Computed values

Calculations on Gd3ScO6 (space group Cmc21) with Boltzmann equation in r2SCAN (remark: without scattering by spins) yield a ratio of maximum to minimum directional lattice thermal conductivity at 300 K from the Boltzmann transport equation with the r2SCAN functional of 1.46, a worst-direction phonon thermal conductivity kph at 300 K (Boltzmann transport, r2SCAN) of 3.42 W/m-K and a r2SCAN BTE lattice thermal conductivity at 300 K, averaged over x, y and z of 3.99 W/m-K.